DFT results

r2SCAN+rVV10 predicts that amorphous Si21Se79 (remark: a learned potential made the glass) has a harmonic heat capacity (100 K) of 0.226 J/(g K), a harmonic heat capacity (150 K) of 0.274 J/(g K), a harmonic heat capacity (200 K) of 0.303 J/(g K), a harmonic heat capacity (250 K) of 0.321 J/(g K), a harmonic heat capacity (300 K) of 0.333 J/(g K) and a harmonic heat capacity (400 K) of 0.346 J/(g K).
DFT (PBEsol) gives a neutral magnesium interstitial (Mg$_{i}$) in tetragonal MgY$_{2}$Ni (space group P4/mmm) (32-atom simulation cell, with respect to the elemental phases) a formation energy of 1.08 eV.
DFT (r2SCAN) predicts that tetragonal Mn$_{2}$Rh$_{5}$SiB$_{2}$ (space group P4/mbm) has a largest spin moment within a sphere of 4.08 μB and a best other order less best altermagnet of -75 meV per magnetic atom.
MACE-MPA-0 (machine-learned potential) predicts that a neutral hafnium antisite on the aluminum site (Hf$_{Al}$) (site 2 of 2) in tetragonal Hf$_{12}$ZrAl$_{3}$ (space group P4/mmm) (32-atom simulation cell, with respect to the elemental phases) has a formation energy of 1.45 eV.